DFT results

Q: What does r2SCAN meta-GGA give for Y3Ge2Se (space group Immm)?
A: The reflectance (λ = 450 nm) is 31 %, the reflectance (λ = 550 nm) is 32 %, the reflectance (λ = 633 nm) is 36 % and the reflectance (λ = 650 nm) is 37 %.

Q: What does r2SCAN+rVV10 give for Sc5SbTe4 (space group I4/m)?
A: The reflectance (λ = 450 nm) is 30 %, the reflectance (λ = 550 nm) is 24 %, the reflectance (λ = 633 nm) is 24 % and the reflectance (λ = 650 nm) is 23 %.

Task: estimate the r2SCAN meta-GGA result for Ag3GaAl2 (space group P21/m).
Answer: reflectance (λ = 450 nm) 74 %, reflectance (λ = 550 nm) 72 %, reflectance (λ = 633 nm) 70 % and reflectance (λ = 650 nm) 70 %

Task: estimate the r2SCAN meta-GGA result for FrInPb (space group P4/nmm).
Answer: reflectance (λ = 450 nm) 48 %, reflectance (λ = 550 nm) 47 %, reflectance (λ = 633 nm) 47 % and reflectance (λ = 650 nm) 48 %

Task: estimate the r2SCAN meta-GGA result for Ru2ZrSn (space group P4/mmm).
Answer: reflectance (λ = 450 nm) 48 %, reflectance (λ = 550 nm) 48 %, reflectance (λ = 633 nm) 48 % and reflectance (λ = 650 nm) 48 %

Task: estimate the r2SCAN meta-GGA result for YRhSi3 (space group Cmmm).
Answer: reflectance (λ = 450 nm) 42 %, reflectance (λ = 550 nm) 42 %, reflectance (λ = 633 nm) 43 % and reflectance (λ = 650 nm) 44 %

Task: estimate the r2SCAN meta-GGA result for MoAlGe (space group P3212).
Answer: reflectance (λ = 450 nm) 47 %, reflectance (λ = 550 nm) 45 %, reflectance (λ = 633 nm) 45 % and reflectance (λ = 650 nm) 45 %

Q: What does r2SCAN+U give for Fe2Sc2O7 (space group Fd-3m)?
A: The reflectance (λ = 450 nm) is 26 %, the reflectance (λ = 550 nm) is 17 %, the reflectance (λ = 633 nm) is 18 % and the reflectance (λ = 650 nm) is 18 %.

Task: estimate the r2SCAN meta-GGA result for LaCo6Ge6 (space group P6/mmm).
Answer: reflectance (λ = 450 nm) 46 %, reflectance (λ = 550 nm) 50 %, reflectance (λ = 633 nm) 51 % and reflectance (λ = 650 nm) 52 %